First-principles data

## Au2I6Br (space group P-1)
r2SCAN+rVV10 results
energy above hull: 58 meV/atom
cohesive energy: 1.99 eV/atom
states at Fermi level: 0.43 per eV per atom
unenhanced Sommerfeld coefficient: 9.18 mJ/(mol K²)
density: 6.15 g/cm³
formation energy with spin-orbit coupling: 0.001 eV/atom

## Nb3Se4 (space group C2/m, #12)
r2SCAN results
energy above hull: 56 meV/atom
cohesive energy: 5.17 eV/atom
states at Fermi level: 0.24 per eV per atom
unenhanced Sommerfeld coefficient: 3.92 mJ/(mol K²)
density: 6.89 g/cm³
expt.: Nb3Se4 (P63/m): Sommerfeld coefficient = 21.42 mJ/(mol K²)

## Zn2La (space group P-62m, #189)
r2SCAN results
energy above hull: 64 meV/atom
cohesive energy: 2.63 eV/atom
states at Fermi level: 0.58 per eV per atom
unenhanced Sommerfeld coefficient: 4.11 mJ/(mol K²)
density: 6.79 g/cm³

## GaNi7P2 (space group I4/mmm, #139)
r2SCAN results
energy above hull: 8 meV/atom
cohesive energy: 4.68 eV/atom
states at Fermi level: 0.49 per eV per atom
unenhanced Sommerfeld coefficient: 11.6 mJ/(mol K²)
density: 7.90 g/cm³

## Sc2ZrCu4Ge4 (space group Immm)
r2SCAN results
energy above hull: 0.0 meV/atom
cohesive energy: 4.67 eV/atom
states at Fermi level: 0.27 per eV per atom
unenhanced Sommerfeld coefficient: 6.9 mJ/(mol K²)
density: 6.99 g/cm³

## SnGe (space group F-43m)
r2SCAN results
energy above hull: 30 meV/atom
cohesive energy: 3.54 eV/atom
states at Fermi level: 0.003 per eV per atom
unenhanced Sommerfeld coefficient: 0.016 mJ/(mol K²)
density: 5.52 g/cm³
formation energy with spin-orbit coupling: 0.031 eV/atom

## IrNiHf (space group Cmcm, #63)
r2SCAN results
energy above hull: 65 meV/atom
cohesive energy: 6.75 eV/atom
states at Fermi level: 0.56 per eV per atom
unenhanced Sommerfeld coefficient: 3.93 mJ/(mol K²)
density: 16.02 g/cm³
formation energy with spin-orbit coupling: -0.698 eV/atom

## BaBi4Cu3O12 (space group Im-3)
r2SCAN results
energy above hull: 70 meV/atom
cohesive energy: 4.02 eV/atom
states at Fermi level: 0.08 per eV per atom
unenhanced Sommerfeld coefficient: 3.6 mJ/(mol K²)
density: 8.30 g/cm³
formation energy with spin-orbit coupling: -1.078 eV/atom

## ZnPt14Mo (space group P4/mmm, #123)
r2SCAN results
energy above hull: 20 meV/atom
cohesive energy: 5.61 eV/atom
states at Fermi level: 1.00 per eV per atom
unenhanced Sommerfeld coefficient: 37.6 mJ/(mol K²)
density: 19.83 g/cm³
formation energy with spin-orbit coupling: -0.176 eV/atom

## Sr2LaGa4 (space group Immm)
r2SCAN results
energy above hull: 15 meV/atom
cohesive energy: 3.32 eV/atom
states at Fermi level: 0.55 per eV per atom
unenhanced Sommerfeld coefficient: 9.03 mJ/(mol K²)
density: 5.04 g/cm³

## Zn2Zr2Sc (space group Cmcm, #63)
r2SCAN results
energy above hull: 29 meV/atom
cohesive energy: 3.93 eV/atom
states at Fermi level: 0.66 per eV per atom
unenhanced Sommerfeld coefficient: 7.80 mJ/(mol K²)
density: 6.12 g/cm³

## ScIr2Si4 (space group Pnma)
r2SCAN results
energy above hull: 37 meV/atom
cohesive energy: 6.07 eV/atom
states at Fermi level: 0.20 per eV per atom
unenhanced Sommerfeld coefficient: 3.36 mJ/(mol K²)
density: 8.58 g/cm³
formation energy with spin-orbit coupling: -0.785 eV/atom